| Crystal | Space group | Functional | Result |
|---|---|---|---|
| PtTe₂Br₆ | P1̄ | rev-vdW-DF2 | unit cell volume (9 atoms) 295.9 Å³ |
| TaS4 | P4/mcc | SevenNet-l3i5 (machine-learned potential) | unit cell volume 192.7 Å³; number of formula units Z 2; volume per atom 19.27 Å³ |